We ran DFT (r2SCAN) on InRhBa [P213] and found that its density of states at the Fermi energy is 0.54 per eV per atom.
We ran DFT (r2SCAN) on CoZr2P [P21/m] and found that its D_calc is 6.77 g cm⁻³, its energy relative to the most stable decomposition products is 13 meV atom⁻¹, its energy of cohesion is 5.82 eV/atom and its density of states at the Fermi level is 0.66 per eV per atom.
When the (11-23) face of ZnSiO3 ilmenite (Zn termination above 2 O) is calculated with DFT (r2SCAN), the surface energy γ is 1.09 J m⁻².
When Bi2SrLi4 [R-3m] is calculated with HSE12, the computed minimum vertical band gap is 1.593 eV.
We ran PET-OMAD-S (machine-learned potential) on ZnAg2Au [P4/mmm] and found that its lowest optical phonon frequency at Γ (imaginary shown as negative) is 89.02 cm-1.
When a cubic HoAuSn (110)/cubic InP (110) junction is calculated with r²SCAN+rVV10 with HSE06 band edges (remark: 4f levels left out), the valence band step from the substrate to the film is 1.15 eV and the conduction band step from the substrate to the film is -0.192 eV.
When In6Au12Pd [R-3] is calculated with optB88-vdW, the DOS near EF (about ±0.4 eV) is 0.297 states/eV per atom.
We ran r²SCAN+rVV10 on the hexagonal Nd (0001)/orthorhombic TiSi (001) interface and found that its work of separation is 2.91 J m⁻², its shortest interatomic distance across the interface is 2.94 Å and its Φ(film) − Φ(substrate) is -0.618 eV.
We ran DFT (r2SCAN) on PdBaO2 [Cmcm] and found that its principal EFG component Vzz at the Ba site is -4.71 ×10²¹ V/m², its EFG asymmetry parameter η at the Ba site is 0.14, its absolute value of eQV_zz/h at the barium nucleus is 26.9 MHz, its position of the highest-frequency peak in the barium NQR spectrum is 13.5 MHz, its principal EFG component Vzz at the O site is -8.78 ×10²¹ V/m² and its EFG asymmetry parameter η at the O site is 0.16.
We ran r²SCAN+rVV10 on Sn2TlCsCl6 [C2/c] and found that its mean Bader basin volume V_Bader of Cs is 37.0 Å^3, its mean Bader basin volume V_Bader of Tl is 33.4 Å^3, its mean Bader basin volume V_Bader of Sn is 25.7 Å^3 and its mean Bader basin volume V_Bader of Cl is 32.2 Å^3.
We ran DFT (r2SCAN) on a Zn-for-Al substitution (Zn_Al) (site 3 of 3) in AlGaAs2 [P3m1] (on 1 of 9 sublattice sites) and found that its computed largest spacing between adjacent energy levels near the Fermi level is 1.164 eV and its computed gap between the highest occupied and lowest unoccupied levels is 0.000 eV.
When a chemically disordered alloy of La0.208Y1.792O3 [Ia-3] is calculated with DFT (r2SCAN), the alloy formation energy relative to the end members is 10.2 meV atom⁻¹, the enthalpic interaction parameter is 0.273 eV per shared site, the D_calc is 5.14 g cm⁻³ and the deviation from Vegard's law, (V − V_Vegard)/V_Vegard is 0.0 %.
We ran DFT (r2SCAN) on a Br-for-Se substitution (Br_Se) in SnHgCu2Se2Te2 [C2] (on 1 of 8 sublattice sites) and found that its lattice parameter a is 13.58 Å, its length of lattice vector b is 6.042 Å, its c-axis length is 6.073 Å, its average distance from the impurity site to the 4 nearest atoms is 2.822 Å and its relative variation of the volume per atom is 1.385 %.
We ran DFT (r2SCAN) on Pt2NiLa6 [P21/c] and found that its mean atoms-in-molecules (AIM) charge on La is 0.95 e, its mean atoms-in-molecules (AIM) charge on Ni is -1.49 e and its mean atoms-in-molecules (AIM) charge on Pt is -2.10 e.
When free holes in Zn3B2O6 [P-1] is calculated with r²SCAN + spin-orbit coupling, the Seebeck coefficient S at T = 600 K and doping concentration 1e+18 cm⁻³ is 745 μV/K, the Seebeck coefficient S at T = 600 K and doping concentration 1e+19 cm⁻³ is 546 μV/K, the Seebeck coefficient S at T = 600 K and doping concentration 1e+20 cm⁻³ is 348 μV/K and the Seebeck coefficient S at T = 600 K and doping concentration 1e+21 cm⁻³ is 149 μV/K.
We ran hybrid DFT (HSE06) on LuMnF6 [I4/mmm] and found that its maximum absolute local magnetic moment on Mn (atomic-sphere integration) is 3.31 μB.